- Cu1 In1 La2 Si2 (P-6m2, no. 187), on the lattice of La2AgCuSi2: r2SCAN+D4 density of states within about 0.2 eV of the Fermi energy 0.672 states/eV per atom
- Co2 Ni1 Ti1 (P4/mmm, no. 123): DFT (PBEsol) second-order elastic constant C12 175.2 GPa, second-order elastic constant C13 172.8 GPa, second-order elastic constant C33 292.1 GPa, second-order elastic constant C44 153.8 GPa, max. atomic spin moment m_s 0.904 μ_B, polycrystalline Poisson's ratio ν (Hill average) 0.286
- Ca1 O7 Ti2 Zn2 (Imm2, no. 44): r2SCAN meta-GGA maximum phonon frequency 846 1/cm, maximum ω_LO(Γ) 833 1/cm, first moment of the normalized phonon density of states 355 1/cm, first-moment Debye temperature 681 K, maximum phonon gap 0 1/cm, zero-point vibrational energy 66.0 meV/atom
- C20H32Ag2N6O6P2 (P-1, no. 2): r2SCAN+rVV10 elastic constant C11 55.6 GPa, elastic constant C12 17.2 GPa, elastic constant C13 18.1 GPa, elastic constant C22 33.1 GPa, elastic constant C23 16.5 GPa, elastic constant C33 19.4 GPa
- C1 N2 Na2 (C2/m, no. 12): r2SCAN meta-GGA bulk-to-shear modulus ratio 1.98, v_l 5.96 km/s, transverse wave speed c_T 3.27 km/s, mean acoustic wave velocity 3.65 km/s, characteristic Debye temperature Θ 465 K, glass limit of κ_lat 1.3 W m-1 K-1
- Se7 Sn5 (C2/m, no. 12): HSE06+SOC intrinsic S at T = 600 K (DOS scattering model) 36 μV/K, intrinsic S at T = 900 K (DOS scattering model) 43 μV/K
- B1 Hf3 N2 (Immm, no. 71), (101) slab, sites: 2: RPA, on RPBE's structures ΔE_ads of CO at the RPA level -1.94 eV
- Cu1 In1 Zr1 (F-43m, no. 216): r2SCAN meta-GGA mean atomic volume 19.9 Å3/atom